Task: estimate the PET-MAD-S 1.6 (machine-learned potential) result for rhombohedral Hg2 Mg3 S4 Se1 (R3m).
Answer: cell volume V (hexagonal axes) 742.3 Å³ and number of atoms in the cell 30

Q: What does DFT-LDA give for tetragonal Nb7 Si1 (I4/mmm)?
A: The cell volume is 264.3 Å³, the number of atoms in the cell is 16 and the volume per atom is 16.52 Å³.

Task: estimate the PET-OMat-S (machine-learned potential) result for hexagonal Ag1 In1 N2 Ti4 (P6̄m2).
Answer: cell volume V 113.4 Å³, number of atoms in the cell 8 and volume per atom 14.17 Å³

Q: What does DFT-LDA give for trigonal In3 Ni2 (P3̄m1)?
A: The conventional cell volume (5 atoms) is 84.36 Å³.

Q: What does DFT (PBE) give for hexagonal Ba3 Be1 O3 Te1 (P6₃/mmc)?
A: The unit cell volume (Z = 2) is 415.8 Å³.

Task: estimate the r2SCAN meta-GGA result for triclinic Hf4 O11 Zr2 (P1̄).
Answer: volume of the conventional unit cell 416.8 Å³, number of atoms in the cell 34 and volume per atom 12.26 Å³

Q: What does vdW-DF2 give for antifluorite Li2Te (Fm-3m)?
A: The cell volume is 291.2 Å³, the number of formula units Z is 4 and the volume per atom is 24.27 Å³.

Q: What does r²SCAN+U give for monoclinic O4 Tc1 Ti1 (P2₁/c)?
A: The unit cell volume is 256.8 Å³ and the number of formula units Z is 4.